DFT results

cubic La4CuIn12 (Im-3m) | r²SCAN | bulk modulus: 59 GPa
YIr2Al3 (P6/mmm) | r²SCAN | net spin moment (with spin-orbit coupling): 0.40 μB per formula unit
monoclinic Mg2RhSi2 (C2/m) | r²SCAN | mean interband ε2 from 800 to 2500 nm: 32
tetragonal CaSnP (P4/nmm) | r²SCAN+rVV10 | bulk modulus: 54 GPa
tetragonal La3Ga2Al (P4/mmm) | r²SCAN | mean Bader basin volume (La): 25.0 Å³ | mean Bader basin volume (Ga): 29.0 Å³ | mean Bader basin volume (Al): 29.9 Å³
tetragonal Sr5BiNi2O10 (I4/mmm), (103) facet, outermost layer O, subsurface Sr and, on the other side, outermost layer Ni, subsurface O | r²SCAN | mean tensile surface stress averaged over directions: 0.3 N/m
BaV2TeO8 (P21/c), interstitial H | r²SCAN with HSE06 band edges | transition level above valence band (+1/0): 1.94 eV | transition level below conduction band (+1/0): 1.94 eV
monoclinic CdP4 (P21/c) | r²SCAN | formation energy: -0.14 eV per atom